DFT-PBE gives tetragonal ordered Cd0.2Zn0.8Se (I-4m2, #119) a unit-cell volume (20 atoms) of 505.6 Å³. r2SCAN+rVV10 gives orthorhombic K2Co4As2Cl (Cmmm, #65) a unit-cell volume (18 atoms) of 338.9 Å³. DFT-r2SCAN predicts that orthorhombic Ca6Ag2Al (Immm, #71) has a unit-cell volume (Z = 4) of 1119 Å³. HSEsol gives kagome Fe3Sn2 a unit-cell volume (hexagonal axes, Z = 6) of 497.1 Å³.